{"formula": "Pd2Al", "sg": "Pnma, no. 62", "xc": "PBE", "magnetic moment per atom [μB per atom]": 0.0}
{"formula": "Li2O", "sg": "Fm-3m", "case": "+1.5% shear strain between [001] and [110]", "xc": "PET-OMat-S (machine-learned potential)", "strain energy [meV per atom]": 0.328, "τ [GPa]": 0.874}